{"formula": "C18H14O2Se2", "sg": "P-1", "case": "(001)-plane biaxial strain: +3%, cell clamped out of plane", "xc": "HSE06+D3", "average nearest-neighbor distance [Å]": 1.173, "shortest bond length from C to its first coordination sphere [Å]": 1.083, "longest C–X distance (X = first-shell neighbor) [Å]": 1.427}
{"formula": "Pb2KP5O15", "sg": "Pc", "xc": "r2SCAN meta-GGA", "Bader partial charge averaged over K sites [e]": 0.90, "Bader partial charge averaged over Pb sites [e]": 1.59, "Bader partial charge averaged over P sites [e]": 3.86, "Bader partial charge averaged over O sites [e]": -1.56}
{"formula": "In5NP4", "sg": "Imm2", "xc": "GFN1-xTB (tight binding)", "modulus of rigidity (Hill average) [GPa]": 25.54, "isotropic Young's modulus in the Voigt–Reuss–Hill (VRH) scheme [GPa]": 67.88, "νH": 0.329, "empirically predicted hardness HV [GPa]": 3.856, "longitudinal sound velocity vl (polycrystalline) [km s⁻¹]": 4.563, "polycrystalline transverse sound velocity [km s⁻¹]": 2.303}
{"formula": "calcium actinium silver telluride CaAcAgTe3", "sg": "P21/m", "case": "F replacing Te, Wyckoff position 2e (0.57, 0.25, 0.34), at the chemical potential limit most favorable to the defect", "xc": "r2SCAN+rVV10 with HSE06 band edges", "defect formation energy at the valence band maximum (q = +1) [eV]": 1.10, "defect formation energy at the valence band maximum (q = 0) [eV]": 2.55}
{"formula": "thallium holmium scandium selenide Tl3Ho2ScSe6", "sg": "C2/m", "xc": "r2SCAN+rVV10", "density of states effective mass for electrons [mₑ]": 4.2, "300 K effective density of conduction-band states NC [per cm³]": 2.2e+20, "energy difference between the first and second conduction bands [eV]": 0.01, "hole effective mass [mₑ]": 0.28, "hole density-of-states effective mass [mₑ]": 0.31, "effective density of states in the valence band at room temperature [per cm³]": 4.4e+18}
{"formula": "Au2CsPSe4", "sg": "I222", "xc": "r2SCAN+rVV10 shifted to the HSE06 gap", "calculated blueshift of the absorption onset from the bandgap [eV]": 0.45, "E_onset (direct absorption, α = 10/μm) [eV]": 3.06, "α_direct at λ = 589 nm [per μm]": 0.33, "photovoltaic efficiency limit of a 0.5 μm film from direct optical transitions [%]": 13.8}
{"formula": "BaLa2O4", "sg": "Pnma", "xc": "r2SCAN meta-GGA", "temperature derivative of thermal pressure in the a direction at room temperature [MPa/K]": 3.1, "∂Pb/∂T at constant strain at room temperature [MPa/K]": 3.8, "thermal pressure coefficient along the c axis at room temperature [MPa/K]": 2.9}
{"formula": "Tl3Cu3Ta2S8", "sg": "C2", "case": "Cu on Ta's site", "xc": "r2SCAN+rVV10 with HSE06 band edges", "(-3/-4) CTL above the VBM [eV]": 1.91, "(-3/-4) CTL below the CBM [eV]": 0.71}
{"formula": "barium lanthanum manganese oxide BaLaMnO4", "sg": "Pnma", "xc": "r2SCAN+U", "Néel transition temperature [K]": 25, "mean-field transition temperature TMF [K]": 48, "Weiss temperature [K]": -64, "magnon band width [meV]": 6.1, "maximum spin wave speed c_max [km s⁻¹]": 2.9, "magnon velocity (minimum) [km s⁻¹]": 1.4}
{"formula": "intermetallic Mg5NiAu6", "sg": "Immm", "xc": "r2SCAN meta-GGA", "cell volume per atom [Å3/atom]": 17}
{"formula": "Ta4Co2N", "sg": "Fd-3m", "xc": "r2SCAN meta-GGA", "cell volume per atom [Å3/atom]": 14}
{"formula": "octalithium silicate", "sg": "P63cm", "xc": "r2SCAN meta-GGA", "largest squared electromechanical coupling factor for thickness-shear vibration [%]": 0.1, "highest e31,f under substrate clamping [C/m2]": 0.07, "maximum piezoelectric energy-harvesting figure of merit (FOM) [GPa]": 0.07}
{"formula": "rock-salt calcium monosulfide", "xc": "B3LYP", "calculated lowest direct bandgap [eV]": 4.79, "measured": "smallest direct gap 5.34 eV (NaCl type, single crystal, 2 K, direct gap at X point)"}
{"formula": "CrPTeS3", "sg": "C2/m", "case": "600 K", "xc": "r2SCAN+rVV10", "ω at 50% κph accumulation [cm-1]": 37, "ω at 90% κph accumulation [cm-1]": 85}
{"formula": "intermetallic SrAg3Ga", "sg": "I4mm", "xc": "r2SCAN meta-GGA", "E_form [eV/atom]": -0.2}
{"formula": "iron gallium germanide Fe6GaGe", "sg": "P4/mmm", "xc": "r2SCAN meta-GGA", "reflectance at a wavelength of 450 nm [%]": 52, "reflectance at a wavelength of 550 nm [%]": 66, "reflectance at a wavelength of 633 nm [%]": 69, "reflectance at a wavelength of 650 nm [%]": 68}